Calculated properties

* (100)-oriented anticotunnite Mg2Si surface: r2SCAN r²SCAN adsorption energy of OH -1.64 eV, Cl adsorption energy (r2SCAN) -2.18 eV, E_ads(Cl) − E_ads(OH) (r²SCAN) -0.543 eV